First-principles data

Nb$_{2}$O$_{14}$S$_{3}$ (Pna2$_{1}$, #33), Ta$_{Nb}$ defect, 4a (0.06, 0.12, 0) by r2SCAN with HSE06 band edges -> donor level (1+/0) above E$_{v}$ 1.41 eV, donor level (1+/0) below E$_{c}$ 3.33 eV
cesium thulium zinc selenide CsTmZnSe$_{3}$ (Cmcm, #63), V$_{Cs}$ defect by HSE06 (remark: further charges may be stable; 4f levels left out) -> acceptor level (0/1-) above E$_{v}$ 0.07 eV, acceptor level (0/1-) below E$_{c}$ 2.99 eV
α-calcium fluoride, (Na$_{Ca}$–O$_{F}$) defect complex by HSE06 (remark: the host may rearrange around Na_Ca–O_F(+1); the host may rearrange around Na_Ca–O_F(0)) -> donor level (1+/0) above E$_{v}$ 1.78 eV, donor level (1+/0) below E$_{c}$ 7.67 eV
silver bismuth sulfide (R-3m, #166), Pb$_{Bi}$ defect by HSE06 -> acceptor level (0/1-) above E$_{v}$ 0.00 eV, acceptor level (0/1-) below E$_{c}$ 1.11 eV
indium aluminum phosphide InAl$_{2}$P$_{3}$ (Cc, #9), Mg$_{Al}$ defect, 4a (0.0, 0.25, 0.5) by r2SCAN with HSE06 band edges -> acceptor level (0/1-) above E$_{v}$ 0.07 eV, acceptor level (0/1-) below E$_{c}$ 2.25 eV
ordered Ga$_{0.5}$Al$_{0.5}$N (P3m1, #156), Si$_{Ga}$ defect by HSE06 -> donor level (1+/0) above E$_{v}$ 4.17 eV, donor level (1+/0) below E$_{c}$ 0.04 eV
bismuth magnesium oxide Bi$_{2}$MgO$_{4}$ (C2/m, #12), N$_{O}$ defect, site multiplicity 4, Wyckoff letter i, coordinates 0.17, 0, 0.81 by r2SCAN with HSE06 band edges -> triple donor level (3+/2+) above E$_{v}$ 0.99 eV, triple donor level (3+/2+) below E$_{c}$ 2.24 eV
IGZO (P2/m, #10), (Sn$_{In}$–V$_{In}$) defect complex, ordered arrangement of the alloy atoms by HSE06 (remark: Sn_In–v_In(+2) can rearrange into a lower defect; the host may rearrange around Sn_In–v_In(+2); a lower state of Sn_In–v_In(+2) may be missing; the host may rearrange around Sn_In–v_In(+1)) -> double donor level (2+/1+) above E$_{v}$ 0.52 eV, double donor level (2+/1+) below E$_{c}$ 2.46 eV
BaB$_{2}$Se$_{4}$ (Cc, #9), Nd$_{Ba}$ defect by r2SCAN+rVV10 with HSE06 band edges (remark: 4f levels left out) -> donor level (1+/0) above E$_{v}$ 2.08 eV, donor level (1+/0) below E$_{c}$ 0.84 eV, acceptor level (0/1-) above E$_{v}$ 2.44 eV, acceptor level (0/1-) below E$_{c}$ 0.48 eV
amorphous Ti$_{33.33}$O$_{66.67}$, Tl$_{Ti}$ defect, mean of the individual site values by r2SCAN (remark: the same calculation in HSE06 failed its lab check; a learned potential made the glass) -> acceptor level (0/1-) above E$_{v}$ 0.52 eV, double acceptor level (1-/2-) above E$_{v}$ 2.49 eV, triple acceptor level (2-/3-) above E$_{v}$ 1.61 eV, transition level (1-/3-) above E$_{v}$ 2.05 eV
hexagonal lanthana (P-3m1, #164), (N$_{O}$–N$_{O}$) defect complex by PBE0 (remark: N_O–N_O(+4) may not be converged; a level of N_O–N_O may be missing) -> transition level (4+/3+) above E$_{v}$ 2.14 eV
amorphous Zr$_{33.33}$O$_{66.67}$, W$_{Zr}$ defect, mean of the individual site values by HSE06 (remark: this method failed its lab check; a learned potential made the glass) -> double donor level (2+/1+) above E$_{v}$ 3.00 eV, double donor level (2+/1+) below E$_{c}$ 2.20 eV, donor level (1+/0) above E$_{v}$ 3.64 eV, donor level (1+/0) below E$_{c}$ 1.57 eV, acceptor level (0/1-) above E$_{v}$ 4.24 eV, acceptor level (0/1-) below E$_{c}$ 0.97 eV
strontium aluminum arsenide Sr$_{3}$AlAs$_{3}$ (Cmce, #64), Li$_{Sr}$ defect, Wyckoff position 8f (0, 0.17, 0.15) by r2SCAN+rVV10 with HSE06 band edges (remark: further charges may be stable) -> acceptor level (0/1-) above E$_{v}$ 0.29 eV, acceptor level (0/1-) below E$_{c}$ 1.29 eV
beta-silicon carbide, Pt$_{i}$ defect by r2SCAN with HSE06 band edges (remark: further charges may be stable) -> double donor level (2+/1+) above E$_{v}$ 0.92 eV, double donor level (2+/1+) below E$_{c}$ 1.31 eV, donor level (1+/0) above E$_{v}$ 1.35 eV, donor level (1+/0) below E$_{c}$ 0.88 eV
Ba$_{3}$AlB$_{3}$O$_{9}$ (R-3, #148), V$_{O}$ defect, Wyckoff position 18f (0.04, 0.14, 0.38) by HSE06 -> transition level (2+/0) above E$_{v}$ 3.97 eV, transition level (2+/0) below E$_{c}$ 2.37 eV, acceptor level (0/1-) above E$_{v}$ 5.68 eV, acceptor level (0/1-) below E$_{c}$ 0.66 eV, double acceptor level (1-/2-) above E$_{v}$ 6.10 eV, double acceptor level (1-/2-) below E$_{c}$ 0.24 eV
o-hafnia (Pca2$_{1}$, #29), (Sc$_{Hf}$–Ti$_{Hf}$) defect complex by PBE0 (remark: the host may rearrange around Sc_Hf–Ti_Hf(+1); the host may rearrange around Sc_Hf–Ti_Hf(+2)) -> double donor level (2+/1+) above E$_{v}$ 0.77 eV
CaGaO$_{4}$B (Ccc2, #37), O$_{i}$ defect by HSE06 (remark: further charges may be stable) -> donor level (1+/0) above E$_{v}$ 1.64 eV, donor level (1+/0) below E$_{c}$ 4.21 eV, transition level (0/2-) above E$_{v}$ 3.26 eV, transition level (0/2-) below E$_{c}$ 2.60 eV
CdAg$_{2}$SiSe$_{2}$S$_{2}$ (C2, #5), F$_{S}$ defect by DD-RSH-CAM -> transition level (1+/1-) above E$_{v}$ 1.72 eV, transition level (1+/1-) below E$_{c}$ 0.44 eV
BaTeS$_{3}$ (Pnma, #62), P$_{S}$ defect, crystallographic site 8d, x/a = 0.12, y/b = 0.51, z/c = 0.84 by HSE06 -> acceptor level (0/1-) above E$_{v}$ 1.31 eV, acceptor level (0/1-) below E$_{c}$ 1.37 eV
barium titanium sulfide Ba$_{3}$TiS$_{5}$ (I4/mcm, #140), Ba$_{i}$ defect by r2SCAN+rVV10 with HSE06 band edges (remark: further charges may be stable) -> double donor level (2+/1+) above E$_{v}$ 1.59 eV, double donor level (2+/1+) below E$_{c}$ 0.62 eV
calcium metaphosphate (Cc, #9), N$_{O}$ defect, 4a (0.11, 0.1, 0.54) by HSE06 -> acceptor level (0/1-) above E$_{v}$ 2.52 eV, acceptor level (0/1-) below E$_{c}$ 5.17 eV
copper tin tungsten selenide Cu$_{6}$SnWSe$_{8}$ (F-43m, #216), F$_{Se}$ defect, 16e site (0.38, 0.38, 0.38) by HSE06 -> donor level (1+/0) above E$_{v}$ 1.03 eV, donor level (1+/0) below E$_{c}$ 0.02 eV
hexagonal boron nitride, Li$_{B}$ defect by DD-RSH-CAM -> acceptor level (0/1-) above E$_{v}$ 3.20 eV, acceptor level (0/1-) below E$_{c}$ 3.54 eV
scandium niobium oxide Sc$_{11}$Nb$_{3}$O$_{24}$ (P1, #1), V$_{Nb}$ defect, 1a (0.39, 0.68, 0.84) by r2SCAN with HSE06 band edges -> acceptor level (0/1-) above E$_{v}$ 1.57 eV, acceptor level (0/1-) below E$_{c}$ 3.23 eV, transition level (1-/5-) above E$_{v}$ 1.91 eV, transition level (1-/5-) below E$_{c}$ 2.89 eV